PET-OMat-S (machine-learned potential) gives NiRuHf2 (I4/mmm) a cell volume V (8 atoms) of 132.8 Å³ and a volume per atom of 16.60 Å³.

DFT (r2SCAN) predicts that ZrTi2AlB (P4/mmm) has a unit cell volume of 84.27 Å³ and a number of atoms in the cell of 5.

DFT-PBEsol gives CdNa6S4 (P63mc) a unit-cell volume (22 atoms) of 495.4 Å³.

DFT (r2SCAN) gives Bi2ZnMgLi2 (P-4m2) a unit cell volume of 147.6 Å³ and a number of formula units Z of 1.

MACE-MPA-0+D3(BJ) (machine-learned potential) gives H2InCl5 (P1) a cell volume V of 208.7 Å³, a number of formula units Z of 1 and a volume per atom of 26.08 Å³.

rigid-ion Morse (force field) predicts that Zr3Sr2BaO9 (P-3m1) has a cell volume of 217.7 Å³ and a number of formula units Z of 1.

DFT (r2SCAN) gives Sc5Mg4 (I4/mmm) a unit cell volume of 430.6 Å³ and a number of atoms in the cell of 18.

DFT-PBEsol predicts that AlHf2 (I4/mcm) has a unit cell volume (Z = 4) of 237.3 Å³ and a volume per atom of 19.78 Å³.

r2SCAN+rVV10 predicts that Cu2Ca3O4Br2 (I4/mmm) has a cell volume V (22 atoms) of 345.0 Å³.

MACE-MPA-0 (machine-learned potential) gives AlGaZn2Ca (Imm2) a unit cell volume (10 atoms) of 193.8 Å³.

hybrid DFT (HSE06) predicts that Al2AuCuTe4 (I-42m) has a volume of the unit cell of 459.8 Å³, a number of atoms in the cell of 16 and a volume per atom of 28.74 Å³.

SevenNet-0 (machine-learned potential) gives Mg4HgO5 (I4/m) a volume of the unit cell (20 atoms) of 217.3 Å³.

SevenNet-0 (machine-learned potential) gives NiCoSi2 (Pmc21) a conventional cell volume of 95.63 Å³, a number of atoms in the cell of 8 and a volume per atom of 11.95 Å³.

HISS+SOC gives ZnPd2RuSc4 (R-3m) a unit cell volume (hexagonal axes, 24 atoms) of 424.4 Å³.

PET-OMat-S (machine-learned potential) gives VTiGe2Si2 (C2) a volume of the conventional unit cell of 173.5 Å³, a number of formula units Z of 2 and a volume per atom of 14.46 Å³.

DFT (LDA) predicts that YTaBr7Cl (P1) has a conventional cell volume of 293.8 Å³ and a number of atoms in the cell of 10.

DFT-PBEsol gives AgAu5 (P2/m) a cell volume (Z = 1) of 101.8 Å³.

DFT (r2SCAN) gives LaAg (Pm-3m) a volume of the conventional unit cell (Z = 1) of 55.57 Å³.

PET-OMat-S (machine-learned potential) predicts that InZnLuY (I-4m2) has a cell volume V (8 atoms) of 192.4 Å³.

DFT-PBEsol predicts that ordered In0.125Ga0.875P (R3m) has a unit cell volume (hexagonal axes, 48 atoms) of 995.5 Å³ and a volume per atom of 20.74 Å³.

DFT (r2SCAN) predicts that Mo2Hf2C3 (C2/m) has a unit cell volume (14 atoms) of 178.1 Å³.

PBE+D3(BJ) predicts that Sn3Ag2Au (Cmmm) has a unit-cell volume (Z = 2) of 260.1 Å³ and a volume per atom of 21.67 Å³.

BEEF-vdW gives Os2RbO6 beta-pyrochlore a volume of the unit cell of 1075 Å³, a number of formula units Z of 8 and a volume per atom of 14.93 Å³.

DFT (r2SCAN) predicts that pentlandite-type Co9Se8 has a conventional cell volume of 1132 Å³ and a number of formula units Z of 4.

MACE-MPA-0 (machine-learned potential) predicts that Ta2NbSi6 (C222) has a cell volume of 261.4 Å³, a number of atoms in the cell of 18 and a volume per atom of 14.52 Å³.

optPBE-vdW gives PbCuAgY (F-43m) a unit cell volume (Z = 4) of 345.2 Å³.

BEEF-vdW gives ordered CsSr0.5Ca0.5H3 (Fm-3m) a volume of the conventional unit cell (40 atoms) of 886.0 Å³ and a volume per atom of 22.15 Å³.

DFT-PBEsol predicts that L10 NiCu (P4/mmm) has a conventional cell volume of 21.56 Å³, a number of formula units Z of 1 and a volume per atom of 10.78 Å³.

hybrid DFT (HSE06) gives ReSTe (F-43m) a unit-cell volume of 1022 Å³ and a number of formula units Z of 16.

MACE-MPA-0 (machine-learned potential) gives Al10Cu2NbTaTi2 (I4/mmm) a cell volume V of 488.9 Å³ and a number of formula units Z of 2.

DFT (r2SCAN) gives Zn3Li4S5 (I-4m2) a conventional cell volume (72 atoms) of 1248 Å³.

DFT (r2SCAN) gives SnCu (P6/mmm) a unit cell volume (6 atoms) of 114.7 Å³.